Q: What does LAK give for BaAg2SnS2Se2 (space group C2)?
A: The hole effective mass (harmonic mean over directions) is 0.470 m_e.

Task: estimate the r²SCAN+rVV10 result for the (110) surface of Ba3ZrS5 (space group I4/mcm) (ending in BaS2 over Ba2Zr2S4, from the bulk band edges).
Answer: CBM depth below vacuum 2.76 eV

Q: What does r²SCAN+U give for PdNiO3 (space group R-3)?
A: The mean Ni Bader volume is 8.8 Å^3, the mean Pd Bader volume is 10.9 Å^3 and the mean O Bader volume is 10.6 Å^3.

Q: What does r²SCAN give for Zn2Pt2LaBa (space group P-3m1)?
A: The shear modulus G is 13.8 GPa, the modulus of elasticity is 38.9 GPa, the ν is 0.40, the calculated density is 9.07 g cm⁻³, the inverse volume compressibility is 64.6 GPa and the A_U is 1.0.

Task: estimate the r²SCAN+rVV10 result for Sr4Ba2Sb3O2 (space group I4/mmm).
Answer: number of 5p electrons per barium atom in filled states 5.9, occupied Ba 5p band center relative to the Fermi level -12.56 eV, number of 5s electrons per antimony atom in filled states 1.8, occupied Sb 5s band center relative to the Fermi level -7.68 eV, number of 5p electrons per antimony atom in filled states 4.8 and occupied Sb 5p band center relative to the Fermi level -0.70 eV

Q: What does r²SCAN give for Ag7TeSe3 (space group Cm)?
A: The mean Bader charge on silver atoms is 0.29 e, the mean Bader charge on tellurium atoms is -0.30 e and the mean Bader charge on selenium atoms is -0.58 e.

Task: estimate the r²SCAN+rVV10 result for MgCa5Br12 (space group C2/m).
Answer: energy above the ground-state hull 8 meV atom⁻¹, cohesive energy (E_coh) 3.90 eV per atom and calculated density 3.50 g cm⁻³

Q: What does r²SCAN give for IrLa2SrO6 (space group P21/c)?
A: The nearest-neighbour Ir–O distance is 2.00 Å, the nearest-neighbour La–O distance is 2.36 Å and the nearest-neighbour Sr–O distance is 2.38 Å.

Task: estimate the r²SCAN result for MnBaO2Se (space group Cmcm).
Answer: electron effective mass along c 4.5 m_e, electron effective mass along the b axis 6.9 m_e and electron effective mass m_e* along the a direction 8.5 m_e

Task: estimate the r²SCAN result for Ag2YCa (space group P4/mmm).
Answer: volume per atom 24.5 Å3/atom

Task: estimate the r²SCAN with HSE06 band edges result for Li_{Sr} in Be2SrN2 (space group I4/mcm) (Δμ at the growth limit of lowest defect ΔH_f) (remark: further charges may be stable).
Answer: energy of formation for net charge 0 with the electron chemical potential at the VBM 2.88 eV and energy of formation for net charge -1 with the electron chemical potential at the VBM 3.37 eV

Task: estimate the r²SCAN result for AlCu (space group C2/m).
Answer: elastic stiffness constant C11 188 GPa, elastic stiffness constant C12 118 GPa, elastic stiffness constant C13 80.1 GPa, elastic stiffness constant C22 202 GPa, elastic stiffness constant C23 75.2 GPa and elastic stiffness constant C33 244 GPa

Task: estimate the r²SCAN+rVV10 result for Gd2Cs3Br9 (space group R-3c).
Answer: energy above the ground-state hull 0.0 meV atom⁻¹, cohesive energy (E_coh) 3.88 eV per atom and calculated density 4.66 g cm⁻³

Task: estimate the HSE06+SOC result for electrons in Ti(PO4)F (space group C2/c).
Answer: maximum S²σ/τ at room temperature 13 ×10¹⁰ W/(m K² s), maximum S²σ/τ at 600 K 23 ×10¹⁰ W/(m K² s) and maximum S²σ/τ at 900 K 26 ×10¹⁰ W/(m K² s)

Task: estimate the r²SCAN result for In5Ag2La4 (space group P2/m).
Answer: enthalpy of formation -0.50 eV per atom

Task: estimate the r²SCAN result for RhAgF6(111) surface (space group P-1) (terminated by 0.5 F (out of AgRhF2), with a half layer of F, a half layer of AgRhF2, a half layer of F, 2 F, AgRhF1.5 (out of AgRhF2) and 2 F beneath).
Answer: isotropic part of the surface stress tensor (positive for tension) 0.3 N/m